| formula | functional | volume of the unit cell [Å³] | number of atoms in the cell | volume per atom [Å³] |
|---|---|---|---|---|
| face-centered cubic Pd | PBEsol | 58.34 | 4 | 14.59 |